Computed values

Task: estimate the r²SCAN+U result for monoclinic CoFe₇Si₄O₁₆(0 1 0) (space group Pc) (on: cation).
Answer: H₂O adsorption energy (ΔE_ads) at a cationic metal or metalloid center -1.11 eV, NH₃ adsorption energy (ΔE_ads) at a cationic metal or metalloid center -1.42 eV and cation-site adsorption energy of H₂O relative to that of NH₃ 0.32 eV